First-principles data

At the DFT-r2SCAN level, trigonal Sn₂Mg₆Ge [P3̄m1] shows a mean electron effective mass of 0.30 m_e.
According to DFT-HSE06, Ca2SnO4 [I4/mmm] has a mean electron effective mass of 0.36 m_e.
According to DFT-r2SCAN, monoclinic Hf₂AgNa₃Se₆ [C2/m] has a mean electron effective mass of 0.82 m_e.
According to TASK, cubic YbNaCs₂Cl₆ [Fm3̄m] (-2.4% (001) biaxial strain) has a mean electron effective mass of 1.42 m_e.